Computed values

orthorhombic AlLaPtSi in Cmcm
functional: r2SCAN+rVV10
volume of the unit cell (Z = 4): 324.0 Å³
volume per atom: 20.25 Å³

monoclinic C7H2AgI3O2 in P2_1/c
functional: r2SCAN+rVV10
unit-cell volume (60 atoms): 1037 Å³

trigonal B2NP in P3m1
functional: GGA-PBEsol
cell volume V (4 atoms): 34.76 Å³

tetragonal BaCo5MgP2 in P4/mmm
functional: GGA-PBEsol
cell volume (Z = 1): 133.6 Å³

orthorhombic MoW6 in Fmmm
functional: r2SCAN+rVV10
conventional cell volume: 438.3 Å³
number of atoms in the cell: 28
volume per atom: 15.66 Å³

KP3I4 in P-1
functional: r2SCAN+rVV10
volume of the unit cell: 570.7 Å³
number of atoms in the cell: 16

Fe2Ni3 in I4/mmm
functional: r2SCAN+rVV10
volume of the conventional unit cell (10 atoms): 109.1 Å³

tetragonal Cu3Mg2W in P4/mmm
functional: r2SCAN+D3(BJ)
cell volume V (Z = 1): 84.17 Å³

monoclinic H4Na4SSe2Te in Cm
functional: HSE12s
conventional cell volume: 492.9 Å³
number of atoms in the cell: 24

monoclinic AgAuCu5In2 in Cm
functional: PET-OMat-S (machine-learned potential)
unit cell volume (18 atoms): 276.9 Å³

alpha-CuGaO2
functional: vdW-DF2
volume of the unit cell (hexagonal axes): 145.7 Å³
number of formula units Z: 3

Pb2SSe in C2/c
functional: PET-OMat-S (machine-learned potential)
unit-cell volume: 912.7 Å³
number of formula units Z: 8

CaSi2 in Fm-3m
functional: SevenNet-l3i5 (machine-learned potential)
volume of the conventional unit cell: 297.0 Å³
number of atoms in the cell: 12

Cu5In in P-6m2
functional: HSE
cell volume: 84.94 Å³
number of formula units Z: 1

tetragonal CaMgO2 in P4/nmm
functional: rigid-ion Morse (force field)
unit cell volume (8 atoms): 104.4 Å³
volume per atom: 13.05 Å³

orthorhombic PdSr in Cmcm
functional: r²SCAN
unit cell volume (8 atoms): 217.1 Å³

TaAl2 in P4/mmm
functional: HSE
cell volume V: 63.37 Å³
number of formula units Z: 1

monoclinic Co5Fe2 in C2/m
functional: PET-OMat-S (machine-learned potential)
conventional cell volume (Z = 2): 155.7 Å³
volume per atom: 11.12 Å³

tetragonal F8ReTc in P4/mmm
functional: r2SCAN+rVV10
unit-cell volume: 119.4 Å³
number of formula units Z: 1

tetragonal GaNbZn in P4/nmm
functional: r2SCAN+SOC
unit-cell volume: 93.16 Å³
number of formula units Z: 2

triclinic As23MoSe24Te24 in P1
functional: r2SCAN+rVV10
conventional cell volume: 2064 Å³
number of formula units Z: 1
volume per atom: 28.66 Å³

orthorhombic HgMg3Te4 in Amm2
functional: LDA
cell volume: 532.8 Å³
number of formula units Z: 2

monoclinic ordered Sc0.25Al0.75N in Cm
functional: r2SCAN+rVV10
cell volume V (16 atoms): 180.8 Å³

NaNbO3 in Pm-3m
functional: MACE-MPA-0 (machine-learned potential)
volume of the conventional unit cell: 64.41 Å³
number of formula units Z: 1

monoclinic HgLi2S3SiTe in Cm
functional: mBEEF
unit cell volume (16 atoms): 366.0 Å³

Zr2In in Cmcm
functional: MACE-MPA-0 (machine-learned potential)
cell volume (Z = 4): 268.7 Å³
volume per atom: 22.39 Å³

cubic Ag2InMg in Fm-3m
functional: PET-MAD-S 1.6 (machine-learned potential)
unit cell volume: 300.9 Å³
number of formula units Z: 4

cubic Al2Pd in Fm-3m
functional: r2SCAN+rVV10
unit cell volume (Z = 4): 204.3 Å³

orthorhombic N4ScTi3 in Cmmm
functional: r²SCAN
cell volume (Z = 2): 158.9 Å³

orthorhombic SSm2Te2 in Ibam
functional: GGA-PBE
unit cell volume (Z = 4): 624.6 Å³
volume per atom: 31.23 Å³

cubic InPt in P2_13
functional: r²SCAN
unit cell volume: 143.7 Å³
number of atoms in the cell: 8

tetragonal B2CuOs5Ta2 in P4/mbm
functional: GGA-PBE
unit cell volume: 261.2 Å³
number of formula units Z: 2